DFT results

Ti3FeRu4 (space group P4/mmm) by r2SCAN -> unscreened plasma energy of the conduction electrons 4.45 eV, minimum unscreened plasma energy over polarizations 4.23 eV, lowest plasmon energy 10.63 eV, solar absorptance α_s (opaque) 43 %, visible light transmission (VLT) through a 10 nm film 11 %, width of the photon-energy range with hyperbolic dispersion 0.00 eV
Na2BaSi2O6 (space group P2_1) by time-dependent r2SCAN -> energy of the dominant peak in the electron energy-loss spectrum from time-dependent DFT 25.4 eV
BaSr2Sn6 (space group P6/mmm) by r2SCAN -> ratio of absorption cross-section to particle volume for a small sphere suspended in water at wavelengths of 400 to 700 nm 17 μm²/μm³, ratio of absorption cross-section to particle volume for a small sphere suspended in water at wavelengths of 700 to 1350 nm 9.7 μm²/μm³
Y10Ge3Sb3 (space group P-62m) by r2SCAN -> imaginary part of the interband dielectric function at 0.5 eV 36, imaginary part of the interband dielectric function at 0.75 eV 24, imaginary part of the interband dielectric function at 1 eV 15, imaginary part of the interband dielectric function at 1.25 eV 10, imaginary part of the interband dielectric function at 1.5 eV 16, imaginary part of the interband dielectric function at 2 eV 15